At the r2SCAN+rVV10 level, YCsBr₃ [P6₃/mmc] shows a net moment per formula unit of 0.00 μB. At the WC level, FeCoNi2 [I4/mmm] shows a net magnetic moment of 5.67 μB per formula unit. According to r²SCAN, CuSr₂F₆ [Pba2] has a total spin moment of 1.00 μB/formula unit. At the RPBE level, MnAgCs₂F₆ [Fm3̄m] (remark: another spin order may be lower) shows a total magnetic moment of 4.0 μB per formula unit. According to GGA-PBEsol, Cr₂YSi₂C [P4/mmm] (remark: the magnetic order is undecided) has a total magnetic moment of 0.99 μB per formula unit. At the r²SCAN level, Co₆CaSb₄ [P6̄m2] shows a total spin moment per formula unit of 6.51 μB. According to BEEF-vdW, VTeSe [P2/m] (remark: doubtful: it relaxed to a cell whose proportions differ from the given one's by over 8%; another spin order may be lower) has a magnetic moment of 0.83 μB per formula unit. According to r2SCAN+rVV10, ZnRb₂O₂ [I4/mmm] has a total magnetic moment per formula unit of 0.00 μB.